First-principles data

Crystal  Symmetry  Case  Theory  Result
CuPS3  P4_2/mnm, #136  -  r2SCAN  lowest optical phonon frequency at Γ (imaginary shown as negative) 42.61 cm⁻¹; average high-frequency dielectric constant 6.502; static refractive index n(0) averaged over directions 2.550
aluminum tetraoxycarbide (Al4CO4)  Cmc2_1, #36  carbon-on-oxygen antisite defect (C_O), crystallographic site 4a located at 0, 0.2, 0.84  r²SCAN with HSE06 band edges  unpaired electron count at charge -2 0.00